Calculated properties

At the BEEF-vdW level, TaNb5C3Te6 (Cm) (lattice fixed to that of TaNb5C3Se6) shows a density of states within about 0.4 eV of the Fermi energy of 0.405 states/eV per atom.
According to AM05, WCr2PtC (P4/mmm) ((001) biaxial strain, ε_∥ = +1%, ε_⊥ = 0) has a density of states within about 0.4 eV of the Fermi energy of 0.971 states/eV per atom and a maximum local spin moment of 1.249 μ_B.
At the PBEsol level, a Cd-on-Al substitution (CdAl) (4-fold site) in LaAl (Cmcm) (doped with 12.5% cadmium) shows a density of states within about 0.4 eV of the Fermi energy of 0.712 states/eV per atom.
At the r²SCAN level, Cu2PdAuSn2 (P4/nmm) (superlattice period 2 + 2) shows a density of states within about 0.4 eV of the Fermi energy of 0.322 states/eV per atom.
According to r2SCAN+SOC, a neutral Al monovacancy (VAl) (next to 6 Al, 2 Ru and 4 W) in W2RuCuAl4 (Pmm2) (32-atom supercell) has a density of states within about 0.4 eV of the Fermi energy of 0.471 states/eV per atom.
According to HSE06, a neutral Mo monovacancy (VMo) in W3Mo2GeSi9 (Fmm2) (45-atom supercell) has a density of states within about 0.4 eV of the Fermi energy of 0.086 states/eV per atom.
According to OFR2, TaMnPt2 (Fmmm) has a density of states within about 0.4 eV of the Fermi energy of 0.578 states/eV per atom, a spin polarisation of the electronic states near the Fermi level of -36.50 % and a maximum local spin moment of 3.184 μ_B.
At the r2SCAN+rVV10 level, WOF3 (Cmcm) shows a density of states within about 0.4 eV of the Fermi energy of 0.551 states/eV per atom.
According to r²SCAN, a neutral Ag monovacancy (VAg) (site 2 of 3) in LaAg6Al6 (C2/m) (26-atom supercell) has a density of states within about 0.4 eV of the Fermi energy of 0.322 states/eV per atom.
At the TM level, a neutral Mo monovacancy (VMo) in Zr2MoGe6 (C222) (36-atom supercell) shows a density of states within about 0.4 eV of the Fermi energy of 0.372 states/eV per atom.
At the r²SCAN level, CaLaPd4Ge2 (P-6m2) shows a density of states within about 0.4 eV of the Fermi energy of 0.533 states/eV per atom.
According to r2SCAN+SOC, a Bi-on-Ge substitution (BiGe) in Ti3Ge (I4/mmm) (substitution level 1/9) has a density of states within about 0.4 eV of the Fermi energy of 1.035 states/eV per atom.
At the LDA level, a Se-on-S substitution (SeS) (site 1 of 8) in TaW2MoS8 (Cm) (substitution level 1/32) shows a density of states within about 0.4 eV of the Fermi energy of 0.257 states/eV per atom.
At the SCAN+rVV10 level, SrHf14Si9 (C2/m) (pair arrangement: intermediate) shows a density of states within about 0.4 eV of the Fermi energy of 0.515 states/eV per atom.
According to HSE06, a P-on-C substitution (PC) (site 2 of 2) in Hf5C3Sn2 (C2/m) (substitution level 1/9) has a density of states within about 0.4 eV of the Fermi energy of 0.261 states/eV per atom.
At the vdW-DF3-opt2 level, MgTaPtAu (I-4m2) shows a density of states within about 0.4 eV of the Fermi energy of 0.583 states/eV per atom.